Simulation summary

| crystal | space group | theory | result |
|---|---|---|---|
| monoclinic zirconium oxycarbonate | P21/c, #14 | DFT (r2SCAN) | volume 12.0 Å³/atom |
| monoclinic GdMo5O8 | P21/c, #14 | r2SCAN+U | avg. Bader charge (Gd) 2.22 e; avg. Bader charge (Mo) 1.58 e; avg. Bader charge (O) -1.26 e |